Simulation summary

formula & symmetry & method & phonon-limited resistivity at 300 K along the best direction [μΩ cm] & ratio of the highest to the lowest resistivity by direction & phonon-limited resistivity at 77 K by Ziman's formula [μΩ cm] & rise of the phonon-limited resistivity with temperature at 300 K [% per K] & Drude lifetime of the electrons at 300 K [fs] & plasma energy in PBEsol [eV] \\
\hline
tetragonal Y$_5$GeS$_4$ & I4/m, #87 & DFT (PBEsol) & 20.24 & 1.11 & 3.10 & 0.369 & 9.7 & 4.81 \\